{"compound": "Sm₃FeO₆", "space_group": "Cmc2₁, No. 36", "method": "r2SCAN+U", "remark": "4f levels left out; 4f moments left out", "first-order pressure coefficient of the electronic gap [meV/GPa]": -5.6, "calculated ∂Eg/∂(ln V) [eV]": 0.80, "calculated logarithmic volume derivative of the minimum direct bandgap [eV]": 0.62, "d ln μ/d ln V of the magnetic moment μ": 0.01, "bulk modulus (K) [GPa]": 142}